{"formula": "Y4GaN3", "sg": "P63/mmc, No. 194", "xc": "r²SCAN", "unscreened plasma energy of free electrons [eV]": 3.47, "least unscreened plasma energy over polarisations [eV]": 0.90, "lowest plasmon [eV]": 13.07, "sunlight absorbed by an opaque piece [%]": 57, "daylight through a 10 nm film [%]": 57, "width of hyperbolic range [eV]": 0.55}
{"formula": "Hf6Ni7Ga16", "sg": "Fm-3m", "xc": "r²SCAN", "unscreened plasma energy of free electrons [eV]": 2.74, "lowest plasmon [eV]": 16.82, "sunlight absorbed by an opaque piece [%]": 43, "daylight through a 10 nm film [%]": 18, "mean interband ε2 from 800 to 2500 nm": 34}
{"formula": "Sc6C2PSe3", "sg": "C2/m, No. 12", "xc": "r²SCAN", "unscreened plasma energy of free electrons [eV]": 2.95, "least unscreened plasma energy over polarisations [eV]": 2.37, "lowest plasmon [eV]": 0.97, "width of clear window above plasmon [eV]": 0.39, "sunlight absorbed by an opaque piece [%]": 65, "daylight through a 10 nm film [%]": 36}
{"formula": "VAu7", "sg": "Fm-3m, No. 225", "xc": "r²SCAN", "unscreened plasma energy of free electrons [eV]": 4.82, "plasmonic quality −ε1/ε2 at 633 nm": 1.5, "sunlight absorbed by an opaque piece [%]": 29, "daylight through a 10 nm film [%]": 34, "mean interband ε2 from 800 to 2500 nm": 54}
{"formula": "SrRh3P3", "sg": "C2/m, No. 12", "xc": "r²SCAN", "unscreened plasma energy of free electrons [eV]": 2.92, "least unscreened plasma energy over polarisations [eV]": 2.16, "lowest plasmon [eV]": 17.84, "sunlight absorbed by an opaque piece [%]": 47, "daylight through a 10 nm film [%]": 29, "width of hyperbolic range [eV]": 0.00}
{"formula": "ZrNiSb", "sg": "Pnma", "xc": "r²SCAN", "unscreened plasma energy of free electrons [eV]": 2.80, "least unscreened plasma energy over polarisations [eV]": 2.40, "lowest plasmon [eV]": 17.95, "sunlight absorbed by an opaque piece [%]": 50, "daylight through a 10 nm film [%]": 25, "width of hyperbolic range [eV]": 0.00}
{"formula": "Cu8Al", "sg": "I4/mmm, No. 139", "xc": "r²SCAN", "unscreened plasma energy of free electrons [eV]": 8.29, "least unscreened plasma energy over polarisations [eV]": 8.15, "lowest plasmon [eV]": 11.12, "plasmonic quality −ε1/ε2 at 633 nm": 2.8, "sunlight absorbed by an opaque piece [%]": 18, "daylight through a 10 nm film [%]": 46}
{"formula": "ZrNi2Pt", "sg": "P4/mmm, No. 123", "xc": "r²SCAN", "unscreened plasma energy of free electrons [eV]": 2.42, "least unscreened plasma energy over polarisations [eV]": 2.16, "lowest plasmon [eV]": 14.77, "sunlight absorbed by an opaque piece [%]": 40, "daylight through a 10 nm film [%]": 10, "width of hyperbolic range [eV]": 0.00}
{"formula": "YNi5Ga7", "sg": "Imm2, No. 44", "xc": "r²SCAN", "unscreened plasma energy of free electrons [eV]": 2.79, "least unscreened plasma energy over polarisations [eV]": 2.16, "lowest plasmon [eV]": 15.51, "sunlight absorbed by an opaque piece [%]": 42, "daylight through a 10 nm film [%]": 28, "width of hyperbolic range [eV]": 0.00}
{"formula": "YPt9Sn2", "sg": "P4/mmm, No. 123", "xc": "r²SCAN", "unscreened plasma energy of free electrons [eV]": 2.93, "least unscreened plasma energy over polarisations [eV]": 2.79, "lowest plasmon [eV]": 13.02, "sunlight absorbed by an opaque piece [%]": 43, "daylight through a 10 nm film [%]": 12, "width of hyperbolic range [eV]": 0.00}
{"formula": "MnNi9Ge2", "sg": "P4/mmm, No. 123", "xc": "r²SCAN", "unscreened plasma energy of free electrons [eV]": 3.15, "least unscreened plasma energy over polarisations [eV]": 3.05, "lowest plasmon [eV]": 17.29, "plasmonic quality −ε1/ε2 at 633 nm": 0.39, "sunlight absorbed by an opaque piece [%]": 35, "daylight through a 10 nm film [%]": 19}
{"formula": "SrAg3In", "sg": "Imma, No. 74", "xc": "r²SCAN", "unscreened plasma energy of free electrons [eV]": 5.05, "least unscreened plasma energy over polarisations [eV]": 4.86, "lowest plasmon [eV]": 7.68, "plasmonic quality −ε1/ε2 at 633 nm": 1.6, "sunlight absorbed by an opaque piece [%]": 22, "daylight through a 10 nm film [%]": 42}